{"compound": "Y5Ru4Sn", "space_group": "P4/mmm", "method": "DFT-r2SCAN", "reflection dip wavelength λ_dip [nm]": 460, "dip reflectance [%]": 42}
{"compound": "intermetallic LaScZn₂", "space_group": "P4/mmm", "method": "DFT-r2SCAN", "reflection dip wavelength λ_dip [nm]": 660, "dip reflectance [%]": 54}
{"compound": "barium nickel arsenide (Ba₂NiAs₃)", "space_group": "Fmmm", "method": "r2SCAN+rVV10", "reflection dip wavelength λ_dip [nm]": 740, "dip reflectance [%]": 39}
{"compound": "Sr2Ni3ZnAs4", "space_group": "P-4m2", "method": "DFT-r2SCAN", "reflection dip wavelength λ_dip [nm]": 570, "dip reflectance [%]": 28}